Calculations on RaS·8H<sub>2</sub>O (space group P2) with r2SCAN+rVV10 yield a cell volume (26 atoms) of 239.7 Å³.
With SevenNet-0 (machine-learned potential), we obtain for MnCo<sub>2</sub>In<sub>3</sub> (space group P4/mmm) a cell volume of 98.18 Å³ and a number of atoms in the cell of 6.
With r2SCAN, we obtain for BaNi<sub>2</sub>F<sub>6</sub> (space group P-31m) a cell volume (Z = 1) of 136.1 Å³.
With r2SCAN, we obtain for CsCl-type OsAl a cell volume (2 atoms) of 26.92 Å³ and a volume per atom of 13.46 Å³.
Calculations on TiTa<sub>6</sub>Re<sub>5</sub> (space group P4/mmm) with r2SCAN+rVV10 yield a cell volume (Z = 1) of 193.7 Å³ and a volume per atom of 16.14 Å³.
Calculations on IrRhHgGa (space group F-43m) with optB86b-vdW yield a cell volume of 249.4 Å³ and a number of atoms in the cell of 16.
Calculations on Rb2Li2SSe (space group P4mm) with PBEsol yield a cell volume of 145.4 Å³, a number of formula units Z of 1 and a volume per atom of 24.23 Å³.
With PBEsol, we obtain for Cs<sub>3</sub>RbSn<sub>4</sub>Bi<sub>4</sub> (space group Cm) a cell volume (24 atoms) of 999.7 Å³ and a volume per atom of 41.65 Å³.